Calculated properties

Within r2SCAN meta-GGA, Hf2Cu2PbSiAs2 in P-4m2, no. 115 is found to have a volume of 17.3 Å^3/atom.

BaAgF6 in R-3m, no. 166 was studied in r2SCAN meta-GGA, where its ΔHf equals -2.24 eV/atom.

Na3Tl3PuI8 in R-3m was studied in r2SCAN+U, where its number of 5p electrons per iodine atom in filled states equals 5.4 and its normalized first moment of the occupied I 5p projected density of states about the VBM equals -4.10 eV.

Cs4Pr6OsI13 in C2/m, no. 12 was studied in r2SCAN+rVV10 (remark: 4f moments left out; the magnetic order is undecided), where its largest site-resolved magnetic moment equals 0.07 μB and its μ_0M_s equals 0.01 T.

a Cu2ZnSiS4(010)/Ge2Sb2Te5(0001) stack was studied in r2SCAN+rVV10, where its W_sep equals 0.285 J m⁻², its shortest nearest-neighbor distance across the interface equals 3.50 Å and its interface dipole equals 0.0623 eV.

Bi10Se3 in R-3m, no. 166 was studied in r2SCAN+rVV10, where its interband ε2 at 0.5 eV equals 44, its interband ε2 at 0.75 eV equals 31, its interband ε2 at 1 eV equals 29, its interband ε2 at 1.25 eV equals 28, its interband ε2 at 1.5 eV equals 31 and its interband ε2 at 2 eV equals 37.

Within HSE06 hybrid DFT, Bi4Si5CO18 in Pm, no. 6 is found to have a volume of 13.5 Å^3/atom.

Within r2SCAN meta-GGA, Ca2PtAg in P21/m is found to have a reflectance at 450 nm of 44 %, a reflectance at 550 nm of 56 %, a reflectance at 633 nm of 55 % and a reflectance at 650 nm of 55 %.

Y3Zr2N4 in P-3m1, no. 164 was studied in rev-vdW-DF2, where its ΔHf equals -1.71 eV/atom.

Cd4Pt2InAl in P-6m2, no. 187 was studied in DFT (PBEsol), where its lowest zone-center optical phonon frequency (negative if imaginary) equals 50.58 cm^-1.

Sc3ZrN4 in Cmmm, no. 65 was studied in r2SCAN meta-GGA, where its shear modulus G equals 175 GPa, its Young's modulus equals 417 GPa, its Poisson ratio equals 0.19, its crystal density equals 5.08 g/cm3, its bulk modulus B equals 226 GPa and its universal anisotropy index (5G_V/GR + KV/KR − 6) equals 0.00.

The (100) face of Fe4Pt4Ni in I4/mmm, no. 139 (4.0 Å slab) was studied in HSE06 hybrid DFT, where its magnetic moment per atom equals 1.88 μB per atom.

Cs2Li2HfO4 in C2/m, no. 12 was studied in HSE06 hybrid DFT, where its ΔHf equals -2.28 eV/atom.

Within r2SCAN meta-GGA, Ba3W2O9 in R-3c is found to have a root-mean-square displacement of Ba along one axis at 0 K of 0.040 Å, a root-mean-square displacement of W along one axis at 0 K of 0.031 Å and a root-mean-square displacement of O along one axis at 0 K of 0.061 Å.

Fe14IrGa in Cmmm, no. 65 was studied in r2SCAN + SOC, where its net spin magnetization equals 2.30 T.

Within DFT (PBEsol), RbAgZrF6 in P312, no. 149 is found to have a lowest zone-center optical phonon frequency (negative if imaginary) of 27.82 cm^-1, a one-third of the trace of the high-frequency dielectric tensor of 2.132, a zero-frequency electronic refractive index (directional average) of 1.460 and a refractive index difference ne − no of -0.079.

Y12Co6Sn in Im-3, no. 204 was studied in r2SCAN meta-GGA, where its DOS at the Fermi level equals 0.53 per eV per atom.

Within r2SCAN meta-GGA, ordered In0.5Al0.5N in Pmc21, no. 26 is found to have an average on-site IFC (In) of 259 N/m, an average on-site IFC (Al) of 315 N/m and an average on-site IFC (N) of 279 N/m.

Within Boltzmann equation in r2SCAN+U, ZnNi3B4O10 in P1, no. 1 (remark: without scattering by spins) is found to have a ratio of κph along the most conductive direction to that along the least conductive (300 K, Boltzmann equation, r²SCAN+U) of 1.98, a lowest directional κL at 300 K (r2SCAN+U, phonon BTE) of 3.56 W/m·K and an average lattice thermal conductivity at 300 K (r2SCAN+U) of 5.10 W/m·K.

Within r2SCAN meta-GGA, PtCu3 in I4/mmm, no. 139 (remark: metallic, and in good metals electrons carry most of the heat) is found to have an electronic thermal conductivity LσT at 300 K (Wiedemann–Franz) of 260 W/m·K, a ratio of bulk modulus to shear modulus of 3.33, a longitudinal speed of sound of 4.55 km/s, a transverse sound velocity of 2.11 km/s, an average speed of sound of 2.38 km/s, a Debye temperature θD of 304 K and a κL,min of 0.90 W/m·K.

Within r2SCAN meta-GGA, V3NiAl in P21/m, no. 11 is found to have a ⟨V_Bader⟩(V) of 12.6 Å3, a ⟨V_Bader⟩(Ni) of 16.8 Å3 and a ⟨V_Bader⟩(Al) of 10.4 Å3.

Within r2SCAN meta-GGA, MnNi7 in Fm-3m, no. 225 is found to have a real part of the dielectric function at 633 nm of -8.8 and an imaginary part of the dielectric constant at a wavelength of 633 nm of 19.

Within r2SCAN meta-GGA, Cu2GeSe2S in Cmc21 is found to have a shear modulus G of 32 GPa and a Young's modulus of 83.1 GPa.

Cr7Se8 in C2/m was studied in r2SCAN meta-GGA, where its real part of the dielectric function at 633 nm equals 0.93 and its imaginary part of the dielectric constant at a wavelength of 633 nm equals 5.0.

Within r2SCAN meta-GGA, ZnSiAsP in Cc, no. 9 is found to have a peak electromechanical coupling k² of the shear thickness mode of 0.1 %, a largest thin-film piezoelectric coefficient e31,f of 0.13 C m⁻² and a maximum energy harvesting figure of merit of 0.2 GPa.

Within HSE06 hybrid DFT, Cu2RhTeO6 in P-1, no. 2 is found to have a calculated energy band gap of 1.47 eV.

KGe3Te4 in Cmmm, no. 65 was studied in r2SCAN+rVV10, where its ΔHf equals -0.17 eV/atom.

La3PtN in Pnma was studied in r2SCAN meta-GGA, where its ΔHf equals -1.18 eV/atom.

Within r2SCAN meta-GGA, K2BiWO4(PO4) in Ibca, no. 73 is found to have a density of states effective mass for electrons of 3.7 m0, a NC (300 K) of 1.8e+20 cm⁻³, an energy separation to the next conduction band of 0.01 eV, a hole effective mass of 2.4 m0, a hole density-of-states effective mass of 9.5 m0 and an effective density of states in the valence band at 300 K of 7.4e+20 cm⁻³.

Nb5Mn3 in P4/mmm, no. 123 was studied in r2SCAN meta-GGA, where its ħω_p (intraband, unscreened) equals 4.83 eV, its lowest bare plasma energy over all polarisations equals 3.64 eV, its first (lowest) plasmon energy equals 10.88 eV, its solar absorptance of an opaque sample equals 36 %, its visible light transmittance of a 10 nm film equals 10 % and its width of the hyperbolic frequency range equals 0.00 eV.

Within r2SCAN meta-GGA, Hf5Ge4 in Pnma (at 300 K) (remark: metallic, and in good metals electrons carry most of the heat; the lattice part leaves out scattering by electrons, so may be too high) is found to have a single-grain lattice thermal conductivity κl (a axis, 100 nm grain) of 2.5 W/m·K, a lattice thermal conductivity along the b axis within a single 100 nm grain of 2.1 W/m·K and a single-grain lattice thermal conductivity κl (c axis, 100 nm grain) of 2.1 W/m·K.

Within Meep, on r2SCAN+rVV10 with the gap of HSE06, sodium metathioborate in R-3c, no. 167 is found to have an efficiency of one zone of a flat lens at a wavelength of 532 nm of 36 %.